single-layer bismuth oxyiodide/platinum ditelluride was studied in r2SCAN+rVV10 with HSE06 band edges (remark: this method failed a lab check: a barrier's change between two contacts, against spectra), where its p-SBH equals 2.29 eV.
Within r2SCAN with HSE06 band edges, titanium trialuminide/AlGaN2(0001) (remark: this method failed its lab check) is found to have a p-SBH of 2.88 eV.
Within r2SCAN with hybrid band edges, an a-Ge0.9Hf0.1O1.22N0.52 gate dielectric on 4H-SiC (remark: a learned potential made the glass) is found to have a hole barrier height of 1.626 eV.
a-ZrO2 with a largely disordered Au3Cr overlayer, with 2 O/nm² at the interface was studied in r2SCAN with HSE06 band edges (remark: a learned potential made the glass; doubtful), where its p-SBH equals 2.934 eV.